Calculated properties

RhPt2 (space group P-3m1) by r2SCAN => real part of the dielectric function at 633 nm -26, ε_2 at 633 nm 23
Hf4NiIr3 (space group I4/mmm) by r2SCAN => real part of the dielectric function at 633 nm -2.7, ε_2 at 633 nm 13
PdCu6Ag (space group P4/mmm) by r2SCAN => real part of the dielectric function at 633 nm -13, ε_2 at 633 nm 12
tetragonal Ba₂AgGa₇ (space group P4̄m2) by r2SCAN => real part of the dielectric function at 633 nm -0.55, ε_2 at 633 nm 26
MgNbNi2 (space group Fm-3m) by r2SCAN => real part of the dielectric function at 633 nm 8.6, ε_2 at 633 nm 25
cubic MgHfCoIr (space group F4̄3m) by r2SCAN => real part of the dielectric function at 633 nm 5.3, ε_2 at 633 nm 18
orthorhombic ScRh₂Sn₂ (space group Pmmn) by r2SCAN => real part of the dielectric function at 633 nm 2.2, ε_2 at 633 nm 15
orthorhombic Ca₅ScAg₆ (space group Cmmm) by r2SCAN => real part of the dielectric function at 633 nm -8.4, ε_2 at 633 nm 9.8
tetragonal MgVNi₂ (space group P4/mmm) by r2SCAN => real part of the dielectric function at 633 nm 7.4, ε_2 at 633 nm 24
orthorhombic Mg₂Rh₃Sb (space group Cmmm) by r2SCAN => real part of the dielectric function at 633 nm 1.4, ε_2 at 633 nm 16
hexagonal MnAuZn (space group P6̄2m) by r2SCAN => real part of the dielectric function at 633 nm -14, ε_2 at 633 nm 18
rhombohedral La₂Ga₂Te (space group R3̄m) by r2SCAN+rVV10 => real part of the dielectric function at 633 nm 6.2, ε_2 at 633 nm 22
monoclinic Sr₂PtGe (space group P2₁/m) by r2SCAN => real part of the dielectric function at 633 nm 1.2, ε_2 at 633 nm 11
tetragonal YHf₂Rh₂ (space group I4/mmm) by r2SCAN => real part of the dielectric function at 633 nm 1.2, ε_2 at 633 nm 19
hexagonal Y₅Ge₃ (space group P6₃/mcm) by r2SCAN => real part of the dielectric function at 633 nm 6.4, ε_2 at 633 nm 17
Sc2MgC (space group R-3m) by r2SCAN => real part of the dielectric function at 633 nm 4.0, ε_2 at 633 nm 15
monoclinic Y₄SnAsSe₂ (space group P2/m) by r2SCAN+rVV10 => real part of the dielectric function at 633 nm 5.5, ε_2 at 633 nm 8.1
tetragonal MgPd₄Sb₂ (space group P4/mmm) by r2SCAN => real part of the dielectric function at 633 nm -3.6, ε_2 at 633 nm 3.8
tetragonal Y₂GaSi₂ (space group P4/mbm) by r2SCAN => real part of the dielectric function at 633 nm 6.2, ε_2 at 633 nm 23
orthorhombic Ti₂Pt₈Si (space group Immm) by r2SCAN => real part of the dielectric function at 633 nm 11, ε_2 at 633 nm 31
cubic Sm₃Rh₄Sn₁₃ (space group Pm3̄n) by r2SCAN => real part of the dielectric function at 633 nm 1.9, ε_2 at 633 nm 29
Y2NiC4 (space group Ibam) by r2SCAN => real part of the dielectric function at 633 nm 2.2, ε_2 at 633 nm 12
tetragonal AgAuZn₂ (space group P4/mmm) by r2SCAN => real part of the dielectric function at 633 nm -14, ε_2 at 633 nm 13
tetragonal La₂YCoIn (space group P4/mmm) by r2SCAN => real part of the dielectric function at 633 nm 0.58, ε_2 at 633 nm 16